ordered KI₀.₅Br₀.₅ [P4/mmm, no. 123] by DFT-PBEsol -> computed band gap 4.01 eV